| compound | space group | theory | result |
|---|---|---|---|
| C2H5LiO2 | Pbca | r²SCAN+rVV10 | 1s orbital population per H atom (occupied states) 0.7; DOS-weighted average of E − E_VBM over occupied H 1s states -5.05 eV; 2p orbital population per C atom (occupied states) 2.7; DOS-weighted average of E − E_VBM over occupied C 2p states -5.14 eV; 2p orbital population per O atom (occupied states) 4.9; DOS-weighted average of E − E_VBM over occupied O 2p states -2.83 eV |
| LaY3Se4 | Pm-3m | r²SCAN+rVV10 | 5d orbital population per La atom (occupied states) 2.3; 4f orbital population per La atom (occupied states) 0.2; occupied La 4f band centre relative to E_F -2.46 eV; 4d orbital population per Y atom (occupied states) 2.1; 4p orbital population per Se atom (occupied states) 4.5; occupied Se 4p band centre relative to E_F -5.07 eV |
| Rh5Ir | Amm2 | DFT (r2SCAN) | 4d orbital population per Rh atom (occupied states) 8.1; occupied Rh 4d band centre relative to E_F -3.28 eV; 5d orbital population per Ir atom (occupied states) 7.8; occupied Ir 5d band centre relative to E_F -3.87 eV |
| ScIr5Al4 | P4/mmm | DFT (r2SCAN) | 3d orbital population per Sc atom (occupied states) 1.8; occupied Sc 3d band centre relative to E_F -2.38 eV; 5d orbital population per Ir atom (occupied states) 8.2; occupied Ir 5d band centre relative to E_F -3.34 eV; 3p orbital population per Al atom (occupied states) 2.2; occupied Al 3p band centre relative to E_F -5.01 eV |
| LaZnAlGe2 | P3m1 | DFT (r2SCAN) | 5d orbital population per La atom (occupied states) 2.1; occupied La 5d band centre relative to E_F -2.80 eV; 4f orbital population per La atom (occupied states) 0.2; occupied La 4f band centre relative to E_F -1.64 eV; 3d orbital population per Zn atom (occupied states) 10; occupied Zn 3d band centre relative to E_F -7.53 eV |
| CuTi(PO4)2 | P21/m | r²SCAN+U | 2p orbital population per O atom (occupied states) 5.0; DOS-weighted average of E − E_VBM over occupied O 2p states -3.00 eV |
| Ce2Hf2O5S2 | I4/mmm | DFT (r2SCAN) | 5d orbital population per Ce atom (occupied states) 1.3; DOS-weighted average of E − E_VBM over occupied Ce 5d states -4.59 eV; 4f orbital population per Ce atom (occupied states) 1.2; DOS-weighted average of E − E_VBM over occupied Ce 4f states -0.52 eV; 5d orbital population per Hf atom (occupied states) 1.7; DOS-weighted average of E − E_VBM over occupied Hf 5d states -6.14 eV |
| hexagonal TlNiF3 | - | r²SCAN+U | 6s orbital population per Tl atom (occupied states) 1.9; DOS-weighted average of E − E_VBM over occupied Tl 6s states -1.81 eV; 6p orbital population per Tl atom (occupied states) 0.5; DOS-weighted average of E − E_VBM over occupied Tl 6p states -3.45 eV; 3d orbital population per Ni atom (occupied states) 8.1; DOS-weighted average of E − E_VBM over occupied Ni 3d states -2.22 eV |
| La5Si3O13 | P63/m | DFT (r2SCAN) | 5d orbital population per La atom (occupied states) 1.1; DOS-weighted average of E − E_VBM over occupied La 5d states -7.36 eV; 4f orbital population per La atom (occupied states) 0.2; DOS-weighted average of E − E_VBM over occupied La 4f states -5.01 eV; 3p orbital population per Si atom (occupied states) 0.9; DOS-weighted average of E − E_VBM over occupied Si 3p states -8.94 eV |
| ScHf5Co6 | Cmmm | DFT (r2SCAN) | 3d orbital population per Sc atom (occupied states) 1.9; occupied Sc 3d band centre relative to E_F -2.14 eV; 5d orbital population per Hf atom (occupied states) 3.2; occupied Hf 5d band centre relative to E_F -2.56 eV; 3d orbital population per Co atom (occupied states) 7.8; occupied Co 3d band centre relative to E_F -2.37 eV |
| Ba2AuScO4 | P4/mmm | DFT (r2SCAN) | 2p orbital population per O atom (occupied states) 5.2; DOS-weighted average of E − E_VBM over occupied O 2p states -1.99 eV |
| HfTiAu | P4/nmm | DFT (r2SCAN) | 5d orbital population per Hf atom (occupied states) 3.1; occupied Hf 5d band centre relative to E_F -2.20 eV; 3d orbital population per Ti atom (occupied states) 2.9; occupied Ti 3d band centre relative to E_F -1.11 eV; 5d orbital population per Au atom (occupied states) 9.5; occupied Au 5d band centre relative to E_F -5.40 eV |
| Ca3In2Ge4 | C2/m | DFT (r2SCAN) | 5s orbital population per In atom (occupied states) 1.1; occupied In 5s band centre relative to E_F -6.33 eV; 5p orbital population per In atom (occupied states) 2.1; occupied In 5p band centre relative to E_F -4.18 eV; 4s orbital population per Ge atom (occupied states) 1.5; occupied Ge 4s band centre relative to E_F -8.50 eV |
| LaNiPd2Ga4 | R-3m | DFT (r2SCAN) | 4d orbital population per Pd atom (occupied states) 9.2; occupied Pd 4d band centre relative to E_F -3.75 eV; 4s orbital population per Ga atom (occupied states) 1.1; occupied Ga 4s band centre relative to E_F -6.87 eV; 4p orbital population per Ga atom (occupied states) 2.1; occupied Ga 4p band centre relative to E_F -3.57 eV |
| Y2AuGa3 | P3m1 | DFT (r2SCAN) | 4d orbital population per Y atom (occupied states) 2.1; occupied Y 4d band centre relative to E_F -2.70 eV; 5d orbital population per Au atom (occupied states) 9.5; occupied Au 5d band centre relative to E_F -5.32 eV; 4s orbital population per Ga atom (occupied states) 1.1; occupied Ga 4s band centre relative to E_F -6.97 eV |
| Pd12Al3Sb | P4/mmm | DFT (r2SCAN) | 5p orbital population per Sb atom (occupied states) 3.0; occupied Sb 5p band centre relative to E_F -4.91 eV |
| Ca3Cu2Si4 | C2/m | DFT (r2SCAN) | 3d orbital population per Cu atom (occupied states) 9.7; occupied Cu 3d band centre relative to E_F -3.46 eV; 3p orbital population per Si atom (occupied states) 3.6; occupied Si 3p band centre relative to E_F -2.70 eV |
| Sc3PtAg2 | P4/mmm | DFT (r2SCAN) | 3d orbital population per Sc atom (occupied states) 1.8; occupied Sc 3d band centre relative to E_F -2.21 eV; 5d orbital population per Pt atom (occupied states) 9.0; occupied Pt 5d band centre relative to E_F -3.87 eV; 4d orbital population per Ag atom (occupied states) 9.7; occupied Ag 4d band centre relative to E_F -5.35 eV |
| PaPu2F12 | C2/m | r²SCAN+U | 5f orbital population per Pu atom (occupied states) 4.7; occupied Pu 5f band centre relative to E_F -2.22 eV; 2p orbital population per F atom (occupied states) 5.4; occupied F 2p band centre relative to E_F -5.17 eV |
| C10H20N4O4S | P-1 | r²SCAN+rVV10 | 2p orbital population per C atom (occupied states) 2.6; DOS-weighted average of E − E_VBM over occupied C 2p states -4.97 eV; 1s orbital population per H atom (occupied states) 0.6; DOS-weighted average of E − E_VBM over occupied H 1s states -5.80 eV; 2p orbital population per O atom (occupied states) 4.7; DOS-weighted average of E − E_VBM over occupied O 2p states -3.60 eV |
| MnAs2Se4 | C2/m | r²SCAN+rVV10 | 3d orbital population per Mn atom (occupied states) 5.3; DOS-weighted average of E − E_VBM over occupied Mn 3d states -2.97 eV; 4s orbital population per As atom (occupied states) 1.9; DOS-weighted average of E − E_VBM over occupied As 4s states -10.68 eV; 4p orbital population per As atom (occupied states) 2.8; 4p orbital population per Se atom (occupied states) 4.5 |
| YAsO | Imm2 | DFT (r2SCAN) | 2p orbital population per O atom (occupied states) 4.9; occupied O 2p band centre relative to E_F -4.99 eV |
| CaIr4Ge2 | P42/mnm | DFT (r2SCAN) | 5d orbital population per Ir atom (occupied states) 8.0; occupied Ir 5d band centre relative to E_F -3.22 eV; 4s orbital population per Ge atom (occupied states) 1.4; occupied Ge 4s band centre relative to E_F -9.85 eV; 4p orbital population per Ge atom (occupied states) 3.0; occupied Ge 4p band centre relative to E_F -4.28 eV |
| LiEu2Pd4Si3 | P-4m2 | DFT (r2SCAN) | 3p orbital population per Si atom (occupied states) 2.9; occupied Si 3p band centre relative to E_F -3.11 eV |
| Na2CuSi4O10 | P-1 | r²SCAN+U | 3d orbital population per Cu atom (occupied states) 9.2; DOS-weighted average of E − E_VBM over occupied Cu 3d states -2.80 eV; 3p orbital population per Si atom (occupied states) 0.9; DOS-weighted average of E − E_VBM over occupied Si 3p states -5.21 eV; 2p orbital population per O atom (occupied states) 5.2; DOS-weighted average of E − E_VBM over occupied O 2p states -3.30 eV |
| HfCo4Au | F-43m | DFT (r2SCAN) | 5d orbital population per Hf atom (occupied states) 3.3; occupied Hf 5d band centre relative to E_F -2.96 eV; 3d orbital population per Co atom (occupied states) 7.7; occupied Co 3d band centre relative to E_F -2.80 eV; 5d orbital population per Au atom (occupied states) 9.6; occupied Au 5d band centre relative to E_F -5.34 eV |
| Cu4InAl | F-43m | DFT (r2SCAN) | 3d orbital population per Cu atom (occupied states) 9.7; occupied Cu 3d band centre relative to E_F -3.14 eV; 5s orbital population per In atom (occupied states) 1.1; occupied In 5s band centre relative to E_F -6.18 eV; 5p orbital population per In atom (occupied states) 2.6; occupied In 5p band centre relative to E_F -3.98 eV |
| Tl5AmS4 | C2/m | r²SCAN+rVV10 | 3p orbital population per S atom (occupied states) 4.6; occupied S 3p band centre relative to E_F -2.51 eV |
| Pt2CuSi4 | R-3m | DFT (r2SCAN) | 5d orbital population per Pt atom (occupied states) 8.9; occupied Pt 5d band centre relative to E_F -5.23 eV; 3d orbital population per Cu atom (occupied states) 9.7; occupied Cu 3d band centre relative to E_F -3.74 eV; 3p orbital population per Si atom (occupied states) 2.8; occupied Si 3p band centre relative to E_F -4.43 eV |
| Au7Ga3Sn | C2/m | DFT (r2SCAN) | 5d orbital population per Au atom (occupied states) 9.6; occupied Au 5d band centre relative to E_F -4.69 eV; 4s orbital population per Ga atom (occupied states) 1.4; occupied Ga 4s band centre relative to E_F -6.46 eV; 4p orbital population per Ga atom (occupied states) 2.2; occupied Ga 4p band centre relative to E_F -4.09 eV |
| PbNp2O8 | C2/m | DFT (r2SCAN) | 6s orbital population per Pb atom (occupied states) 1.8; DOS-weighted average of E − E_VBM over occupied Pb 6s states -5.17 eV; 6p orbital population per Pb atom (occupied states) 0.7; DOS-weighted average of E − E_VBM over occupied Pb 6p states -3.38 eV; 6d orbital population per Np atom (occupied states) 1.6; DOS-weighted average of E − E_VBM over occupied Np 6d states -3.79 eV |
| RbNaHfTe3 | C2/c | r²SCAN+rVV10 | 4p orbital population per Rb atom (occupied states) 6.0; DOS-weighted average of E − E_VBM over occupied Rb 4p states -11.24 eV; 5d orbital population per Hf atom (occupied states) 2.7; 5s orbital population per Te atom (occupied states) 1.8; DOS-weighted average of E − E_VBM over occupied Te 5s states -10.45 eV; 5p orbital population per Te atom (occupied states) 4.8 |